Mo<sub>2</sub>O<sub>9</sub>Zn<sub>3</sub> (P2<sub>1</sub>/m, #11) was studied in HSE06 with spin-orbit coupling where it matters, at 300 K, where its density-of-states mass of the electrons in HSE06 equals 4.38 mₑ.